Simulation summary

RbNa2Mn3(P2O7)2Cl [C2/c]
functional: r2SCAN+U
unit cell volume: 1338 Å³
number of atoms in the cell: 100

Fr2Rb3AtO6 [C2/m]
functional: r²SCAN
unit cell volume (24 atoms): 531.6 Å³

Fe2NiZnN [P4/mmm]
functional: SOGGA
unit cell volume: 51.43 Å³
number of formula units Z: 1

Ni3CuSn2 [P-6m2]
functional: AM05
unit cell volume: 82.31 Å³
number of atoms in the cell: 6

KCaBr3 [R-3]
functional: r²SCAN
unit cell volume (hexagonal axes, 30 atoms): 1087 Å³

FeSbAs [Pmn21]
functional: PET-OMat-S (machine-learned potential)
unit cell volume (Z = 2): 106.6 Å³

NdTh [R-3m]
functional: r2SCAN+rVV10
unit cell volume (hexagonal axes, Z = 3): 197.2 Å³

K2NaLiSSe [Pmm2]
functional: WC
unit cell volume: 149.4 Å³
number of formula units Z: 1

BeAlB [F-43m]
functional: r2SCAN+rVV10
unit cell volume: 121.1 Å³
number of formula units Z: 4

AlBNP [Pmc21]
functional: PET-OMat-S+D3(BJ) (machine-learned potential)
unit cell volume (Z = 2): 91.29 Å³

Sm(SeO3)Cl [Pnma]
functional: r²SCAN
unit cell volume: 470.4 Å³
number of atoms in the cell: 24

ordered Zr0.5Hf0.5N [R-3m]
functional: PBEsol
unit cell volume (hexagonal axes): 138.9 Å³
number of atoms in the cell: 12

hexagonal GeO2
functional: revPBE
unit cell volume (Z = 3): 135.0 Å³

Tl2Mg7Zn15Te24 [P1]
functional: HSEsol
unit cell volume: 1448 Å³
number of formula units Z: 1

L12 PdCu3 [Pm-3m]
functional: LDA
unit cell volume: 46.95 Å³
number of atoms in the cell: 4

YPtZn [I4mm]
functional: PBEsol
unit cell volume (6 atoms): 111.4 Å³